First-principles data

Y4AuGa12 [Im-3m] / r²SCAN / shear modulus 51 GPa / Young's modulus 127 GPa
InSeS [P2_1/c] / r²SCAN+rVV10 and r²SCAN / strongest infrared line 257 cm-1 / strongest infrared line's intensity 334 km/mol / total infrared intensity 902 km/mol / highest polar longitudinal frequency 325 cm-1
TaV2MoO6 [R3] / r²SCAN+U and HSE06 / electronic permittivity 6.49 / ionic permittivity 8.76 / refractive index 2.55 / birefringence 0.081 / reflectance below the gap 0.190 / electronic polarisability 17.4 Å³ per formula unit
V2MoC3 [P-6m2], spin-orbit: if heavy / r²SCAN / resistivity at 300 K of a square wire 8 nm wide in r2SCAN, with any correction for spin-orbit coupling 48.3 μΩ cm
V6AlGe(100) [P4/mmm] / r²SCAN / surface energy 2.20 J/m2
V2Co2Rh [P4/mbm] / r²SCAN / field gradient Vzz (V) -0.98 ×10²¹ V/m² / field gradient's asymmetry (V) 0.79 / quadrupole coupling size (V) 1.23 MHz / highest NQR line (V) 0.246 MHz / field gradient Vzz (Co) 4.77 ×10²¹ V/m² / field gradient's asymmetry (Co) 0.73
Cs2RuI6 [Fm-3m] / PBEsol+DMFT / largest lasting moment of a d shell in the paramagnet 1.833 μB / largest instantaneous moment of a d shell 2.195 μB
LaFeGa3 [Pm-3m] / r²SCAN / electrons per atom (filled shells, Ga 4s) 1.2 / band centre from the Fermi level (filled shells, Ga 4s) -6.34 eV / electrons per atom (filled shells, Ga 4p) 2.0 / band centre from the Fermi level (filled shells, Ga 4p) -2.81 eV
Ba2Pb2P2O [I4/mmm] / GAM (remark: without LO-TO splitting) / highest zone-center phonon 189 cm-1
potassium peroxydicarbonate [R-3c] / GGA-PBEsol / bulk modulus 18 GPa
Pr2Ni3Ge5 [Ibam] / r²SCAN (remark: 4f moments left out) / magnetic moment 0.00 μB/atom
SrCuBiF [P4/nmm] / r²SCAN / density of states within about 0.2 eV of the Fermi level 0.188 states/eV per atom
lithium indium telluride [P-4m2] / GW (G₀W₀@r²SCAN) / calculated band gap 2.13 eV [measured: LiInTe2 (chalcopyrite, I-42d): band gap 1.46 eV]
Nb2Ni2Rh [P4/mbm] / r²SCAN / shear modulus 103 GPa / Young's modulus 269 GPa / Poisson ratio 0.31 / density 9.56 g/cm³ / hydrostatic bulk modulus 233 GPa / universal anisotropy index 0.09
ZrMoAl6 [P4/mmm] / r²SCAN / unscreened plasma energy of free electrons 2.55 eV / least unscreened plasma energy over polarisations 2.44 eV / lowest plasmon 17.35 eV / sunlight absorbed by an opaque piece 48 % / daylight through a 10 nm film 21 % / width of hyperbolic range 0.00 eV
BaLa2CdO5 [I4/mcm] / r²SCAN / energy above hull 52 meV/atom / cohesive energy 5.70 eV/atom / density 6.83 g/cm³
AgMg2WO6 [P1], at 300 K / r²SCAN / lattice thermal conductivity within one 100 nm grain (a) 3.0 W/(m K) / lattice thermal conductivity within one 100 nm grain (b) 2.5 W/(m K) / lattice thermal conductivity within one 100 nm grain (c) 3.0 W/(m K)
tetragonal Ba2YCu3O6 [P4/mmm], (101) surface, ending in CuO over Ba, from the bulk band edges / r²SCAN / surface ionization energy 3.66 eV
Ga2S2Te [I4_1md], substitutional Ta on the Ga site (Ta_Ga), 1 in 16 / SevenNet-0 (machine-learned potential) / substitution energy 0.14 eV
Pb2FeBiO6 [Fm-3m] / MS-B86bl (remark: doubtful) / volume 13.9 Å³/atom
CaFe0.25Mo0.75O3 [Pnma], substitutionally disordered alloy / r²SCAN+U (remark: One of its two starts of the spins gave no result, and may have been far lower, so its energies are only upper limits) / mixing energy -59.2 meV/atom / interaction parameter -1.578 eV per shared site / density 4.90 g/cm³ / volume above Vegard's law 1.1 %
Hf5Co3 [P4/mmm] / SevenNet-0 (machine-learned potential) / bulk modulus 135 GPa
ordered ZnTe0.5Se0.5 [Cm], +0.8% biaxial strain in the (001) plane / GGA-PBEsol / volume 30.0 Å³/atom
Sr2Ag2SeTeF2 [Cmm2] / r²SCAN / hole mass (harmonic mean over directions) 0.589 m_e / energy relative to the P4mm order 2.000 meV/atom